First-principles data

Compound & Symmetry & Functional & Remark & Result \\
\hline
tetragonal Al1 N1 V1 & P4/nmm, No. 129 & PET-MAD-S 1.6 (machine-learned potential) & - & unit cell volume (Z = 2) 65.79 Å³ \\
monoclinic ordered Hf$_{0.5}$Ti$_{0.5}$I$_{4}$ & P2, No. 3 & PBE+D3(BJ) & - & cell volume V (10 atoms) 381.2 Å³; volume per atom 38.12 Å³ \\
orthorhombic Ba2 Ca2 Li1 Zn1 & Amm2, No. 38 & DFT-LDA & doubtful: it relaxed to a cell whose proportions differ from the given one's by over 8% & cell volume V (12 atoms) 394.4 Å³ \\
Zr2MoRu & Fm-3m & r2SCAN meta-GGA & - & cell volume 285.4 Å³; number of atoms in the cell 16 \\
orthorhombic ordered Sn$_{1.5}$Si$_{1.5}$Pb & Amm2, No. 38 & r2SCAN+rVV10+SOC & - & conventional cell volume 477.5 Å³; number of atoms in the cell 16 \\
monoclinic Al1 Ga2 In3 P2 Sb4 & C2, No. 5 & DFT-LDA & - & unit cell volume (Z = 2) 665.3 Å³ \\
trigonal Al1 As4 In5 Sb2 & P3m1, No. 156 & GGA-PBEsol & - & conventional cell volume 351.7 Å³; number of atoms in the cell 12; volume per atom 29.31 Å³ \\
hexagonal Br1 P1 Te1 & P-6m2, No. 187 & PBE+D3(BJ) & - & unit cell volume 141.7 Å³; number of atoms in the cell 6 \\
Pt5Pd & Cmmm & DFT-LDA & - & unit cell volume 176.6 Å³; number of atoms in the cell 12; volume per atom 14.72 Å³ \\
orthorhombic Ir3 O5 & Pmma, No. 51 & r2SCAN meta-GGA & - & volume of the unit cell (Z = 10) 893.6 Å³ \\
rhombohedral Ir1 Pt1 & R-3m, No. 166 & vdW-DF-C09 & - & unit cell volume (hexagonal axes, Z = 3) 87.81 Å³; volume per atom 14.64 Å³ \\
rhombohedral La1 Na1 O6 Sn2 & R3, No. 146 & SevenNet-l3i5 (machine-learned potential) & - & cell volume V (hexagonal axes) 399.5 Å³; number of formula units Z 3 \\
Nb4C2AsS & P-6m2 & r2SCAN meta-GGA & - & unit cell volume (8 atoms) 112.6 Å³; volume per atom 14.08 Å³ \\
lead chlorapatite (Pb$_{5}$(PO$_{4}$)$_{3}$Cl) & - & r2SCAN+D3 & - & cell volume 627.9 Å³; number of formula units Z 2 \\
tetragonal Be1 Cu2 Ge1 S4 & I-4, No. 82 & r2SCAN meta-GGA & - & unit cell volume (Z = 2) 274.1 Å³ \\
monoclinic Cs2 O7 Sc4 & P2$_{1}$/c, No. 14 & r2SCAN+rVV10 & - & unit cell volume (26 atoms) 397.5 Å³ \\